Q: What does r²SCAN give for Ca1 Mg4 Pd1 [Pmma]?
A: The wavelength (dip in reflectance) is 620 nm and the reflectance (dip in reflectance) is 71 %.

Task: estimate the GGA-PBEsol result for La2AlGe [C2].
Answer: volume 26.8 Å³ per atom

Task: estimate the r²SCAN result for B1 Cu2 Ga1 S4(120) [Pna2$_1$] (remark: may be polar).
Answer: surface energy 0.49 J/m²

Q: What does r²SCAN give for substitutional bromine on the tellurium site (site 3 of 3) in Ag3 Te4 V1 [Pmn2$_1$] (1 out of 16)?
A: The net spin moment of the cell is 1.007 μB and the largest spin moment on one atom is 1.597 μB.

Q: What does r2SCAN shifted to the HSE06 gap give for Na3 O5 Re1 [P3$_1$21]?
A: The refractive index at long wavelengths is 1.91, the electronic permittivity is 3.64, the refractive index at 589 nm is 1.97, the birefringence at long wavelengths is 0.005, the birefringence at 589 nm is 0.006 and the Abbe number is 20.

Q: What does r2SCAN+SOC give for holes in CaBi2O6 [P42/mnm] (remark: The undoped crystal's own electrons and holes change the coefficient by 10 μV/K or more up to 10¹⁹ per cm³ at 300 K, up to 10²⁰ at 600 K and up to 10²¹ at 900 K, and the second set's often at heavier doping and lower temperature too. Those values, of which some even have their sign reversed, hang on the gap, and on giving electrons and holes the same relaxation time. r2SCAN usually makes a gap too narrow. HSE06 gives these bands a gap of 0.99 eV)?
A: The Seebeck coefficient at 900 K (doping 1e+18 per cm³) is -121 μV/K, the Seebeck coefficient at 900 K (doping 1e+19 per cm³) is -115 μV/K and the Seebeck coefficient at 900 K (doping 1e+21 per cm³) is 151 μV/K.

Task: estimate the r2SCAN+rVV10 result for C$_8$H$_7$EuO$_9$S [P-1].
Answer: electrons per atom (filled shells, C 2p) 2.6, band centre from the valence band top (filled shells, C 2p) -4.53 eV, electrons per atom (filled shells, O 2p) 4.8, band centre from the valence band top (filled shells, O 2p) -3.03 eV, electrons per atom (filled shells, S 3p) 1.5 and band centre from the valence band top (filled shells, S 3p) -6.59 eV

Task: estimate the HSE06+SOC result for CB electrons in Bi1 La3 O7 [Cmcm].
Answer: highest power factor over relaxation time (300 K) 3.4 ×10¹⁰ W/(m K² s), highest power factor over relaxation time (600 K) 9.1 ×10¹⁰ W/(m K² s) and highest power factor over relaxation time (900 K) 16 ×10¹⁰ W/(m K² s)

Q: What does r²SCAN give for Sc1 Zn4 Zr5 [P4/mmm]?
A: The plasma frequency is 2.13 eV, the rms Fermi velocity is 2.84 ×10⁵ m/s, the resistivity times mean free path is 33.4 ×10⁻¹⁶ Ω m², the lowest plasma frequency is 1.35 eV, the highest plasma frequency is 2.43 eV and the resistivity times mean free path along best axis is 26.7 ×10⁻¹⁶ Ω m².

Q: What does MS-B86bl give for Mn1 Nb5 [P4/mmm] (uniaxial strain ∥ [100]: -1%)?
A: The density of states within about 0.2 eV of the Fermi level is 0.935 states/eV per atom.

Q: What does r²SCAN give for YCr2Fe10 [Immm]?
A: The states at the Fermi level per eV per atom of its element (Y 4d) is 0.26, the states at the Fermi level per eV per atom of its element (Cr 3d) is 0.62 and the states at the Fermi level per eV per atom of its element (Fe 3d) is 0.38.

Task: estimate the HSE result for O1 Ti6 [P-31m] (ε$_{biax}$ = -1% in the (11-20) plane).
Answer: theoretical band gap 0.00 eV

Q: What does r2SCAN+rVV10 give for Cs3Ag2Br7 [I4/mmm]?
A: The wavelength (dip in reflectance) is 500 nm and the reflectance (dip in reflectance) is 1 %.

Task: estimate the r2SCAN+rVV10 result for Co3 Pd1 Te8 [C2/m].
Answer: elastic constant (C46) 9.8 GPa

Task: estimate the vdW-DF-cx result for F6 Pb1 Ti1 [Fm-3m] (same cell size and shape as CaTiF$_6$).
Answer: lowest optical phonon at the zone centre (negative if imaginary) -146.9 cm⁻¹

Task: estimate the HSE06+SOC result for AlAs/GaAs0.25P0.75 on GaAs(001).
Answer: electron barrier from the first layer into the second 0.056 eV, hole barrier from the first layer into the second -0.377 eV, theoretical first layer's gap 1.971 eV and theoretical second layer's gap 1.650 eV

Q: What does r²SCAN give for NdNiGa2 [Cmmm]?
A: The wavelength (dip in reflectance) is 410 nm and the reflectance (dip in reflectance) is 36 %.

Task: estimate the r2SCAN+U result for K4 Np1 O12 U3 [Im-3m].
Answer: sizes of spin moments (with spin-orbit coupling, U) 0.85 μB and sizes of spin moments (with spin-orbit coupling, Np) 1.68 μB

Task: estimate the r2SCAN and HSE06 result for Gd1 Pt1 Sb1 [F-43m] (remark: signs depend on the cell's orientation).
Answer: piezoelectric stress coefficient (e14) 0.30 C/m²

Q: What does r2SCAN shifted to the HSE06 gap give for Al2AsP [P-4m2]?
A: The refractive index at long wavelengths is 2.76, the electronic permittivity is 7.63, the refractive index at 589 nm is 2.97, the birefringence at long wavelengths is 0.005, the birefringence at 589 nm is 0.007 and the onset of direct absorption at 1 per μm is 3.59 eV.

Q: What does r²SCAN give for Ca$_2$N on top of 3C-SiC (110)?
A: The interface energy is 1.70 J/m².

Task: estimate the GGA-PBEsol result for Nb3Zn2 [I4/mmm].
Answer: volume 16.3 Å³ per atom

Q: What does r²SCAN give for TiV2Co6Sn3 [Immm] (at 8 GPa)?
A: The longest distance from Sn to its first shell of neighbours is 2.580 Å and the change in volume is -3.892 %.

Q: What does TASK give for Cs2 Lu1 Sc1 Se4 [R-3m]?
A: The theoretical band gap is 2.59 eV.